Computed values

At the DFT (r2SCAN) level, ordered Mg0.5Zn0.5HfRh2 (0001) (R-3m, no. 166) (terminated by Mg over Rh and, on the other side, terminated by Rh over Hf) shows a mean surface energy of 2.24 J/m² and a mean tensile surface stress averaged over directions of 1.9 N/m.